Calculated properties

When FeNi6Al [P4/mmm] is calculated with r²SCAN, the volume is 10.9 Å³ per atom.
When the F_O defect in brannerite-type MgV2O6 [C2/m] (site 4i at 0.35 0 0.89) is calculated with r²SCAN with HSE06 band edges, the unpaired electrons (charge +1) is 0.00 and the unpaired electrons (charge 0) is 1.
When VPt12Pd3 [P4/mmm] is calculated with DFT-LDA (remark: doubtful: it includes the strain energy of another functional's geometry), the formation energy is -0.14 eV per atom.
When BaMgGa [P4/nmm] is calculated with PBEsol+D3(BJ), the density of states within about 0.4 eV of the Fermi level is 0.750 states/eV per atom.
When a film of fcc Ag (111) on AuCu3-type TmIn3 (111), coincidence cell 3 is calculated with r²SCAN+rVV10, the work of separation is 1.82 J/m², the shortest distance across is 2.73 Å and the contact potential is 0.550 eV.
When the Fe (110)–layered boron nitride-type BN (0001) interface is calculated with r²SCAN+rVV10 with HSE06 band edges, the electron barrier is 2.91 eV.
When Ni2Pd5Te [C2/m] (u: 7.1, double counting: fixed, bands: pbesol, kelvin: 600) is calculated with PBEsol+DMFT at 600 K with U = 7.1 eV and a fixed double counting, the magnetic ions' share of the states at the poorer edge of the gap by DMFT, taken as 0 if there is no gap or a wide band sets it is 0.00 %.
We ran r²SCAN on BaYCu2Ge2 [P-3m1] and found that its bulk modulus is 68 GPa.